First-principles data

PBEsol gives tetragonal PPd$_5$Sn (P4/mmm) a room-temperature resistivity of 18.7 μΩ·cm.
r2SCAN gives hexagonal potassium hexafluorouranate(IV) (P-62m) a crystallographic density D$_x$ of 5.19 g/cm³, an energy above the convex hull of competing phases of 7 meV per atom and an E$_{coh}$ of 5.05 eV atom⁻¹. In the lab, it shows a density of 5.1 g/cm³ (β1, hexagonal, X-ray diffraction).
r2SCAN predicts that Na2MnIrO6 (P21/c) has a cell volume per atom of 10.2 Å³/atom.
PW91 predicts that CaNi2Si2 (I4/mmm) (remark: doubtful: it includes the strain energy of another functional's geometry) has a formation energy of -0.65 eV atom⁻¹.